Calculated properties

Y6As3P2S in C2/m by r2SCAN => convex hull distance ΔE_hull 8 meV/atom, atomization energy per atom 5.53 eV/atom, DOS at E_F 0.16 per eV per atom, bare Sommerfeld coefficient 4.6 mJ/(mol K²), ρ 5.02 g/cc
a-Al0.63Sr0.21K0.16O1.24 by r2SCAN+rVV10 (remark: a learned potential made the glass) => phonon entropy S_ph (T = 300 K) 2.27 k_B per atom, zero-point energy 77.0 meV/atom
MgCu4 in I4/m by r2SCAN => convex hull distance ΔE_hull 53 meV/atom, atomization energy per atom 3.48 eV/atom, DOS at E_F 0.29 per eV per atom, bare Sommerfeld coefficient 3.40 mJ/(mol K²), ρ 7.33 g/cc
Zr5GaSb3 in P63/mcm by r2SCAN => convex hull distance ΔE_hull 0.0 meV/atom, atomization energy per atom 5.20 eV/atom, DOS at E_F 0.38 per eV per atom, bare Sommerfeld coefficient 8.10 mJ/(mol K²), ρ 7.78 g/cc, ΔH_f (incl. SOC) -0.873 eV/atom
Au2GeBi in R3m by r2SCAN => convex hull distance ΔE_hull 140 meV/atom, atomization energy per atom 3.12 eV/atom, DOS at E_F 0.46 per eV per atom, bare Sommerfeld coefficient 4.28 mJ/(mol K²), ρ 12.38 g/cc, ΔH_f (incl. SOC) 0.158 eV/atom
LaY2SnC in P4/mmm by r2SCAN => convex hull distance ΔE_hull 43 meV/atom, atomization energy per atom 5.29 eV/atom, DOS at E_F 0.46 per eV per atom, bare Sommerfeld coefficient 5.45 mJ/(mol K²), ρ 5.89 g/cc, ΔH_f (incl. SOC) -0.684 eV/atom
NbS2Br2 in P-1 by r2SCAN+rVV10 => heat capacity at constant volume (50 K) 33.0 J/(mol K), heat capacity at constant volume (100 K) 69.0 J/(mol K), heat capacity at constant volume (200 K) 100.5 J/(mol K), heat capacity at constant volume (298 K) 112.0 J/(mol K), heat capacity at constant volume (600 K) 121.0 J/(mol K), heat capacity at constant volume (1000 K) 123.5 J/(mol K)
IrPTe in P213 by r2SCAN => S_vib(50 K) 5.1 J/(mol K), S_vib(100 K) 22.5 J/(mol K), S_vib(200 K) 56.4 J/(mol K), S_vib(298 K) 81.6 J/(mol K), S_vib(600 K) 130.8 J/(mol K), S_vib(1000 K) 168.3 J/(mol K)
Hf4ZnGa11 in P4mm by r2SCAN => convex hull distance ΔE_hull 13 meV/atom, atomization energy per atom 4.04 eV/atom, DOS at E_F 0.22 per eV per atom, bare Sommerfeld coefficient 8.2 mJ/(mol K²), ρ 9.65 g/cc, ΔH_f (incl. SOC) -0.401 eV/atom
LaEuPt2Ge4 in Amm2 by r2SCAN => convex hull distance ΔE_hull 0.0 meV/atom, atomization energy per atom 5.05 eV/atom, DOS at E_F 0.54 per eV per atom, bare Sommerfeld coefficient 10.24 mJ/(mol K²), ρ 9.59 g/cc, ΔH_f (incl. SOC) -0.925 eV/atom
Sc4Co3 in R-3m by r2SCAN => convex hull distance ΔE_hull 108 meV/atom, atomization energy per atom 4.47 eV/atom, DOS at E_F 0.35 per eV per atom, bare Sommerfeld coefficient 5.74 mJ/(mol K²), ρ 4.93 g/cc
GdFe2B2 in I4/mmm, (100) surface, 3.6 Å film by PBEsol+DMFT => Sommerfeld coefficient γ 78.95 mJ/(mol K²)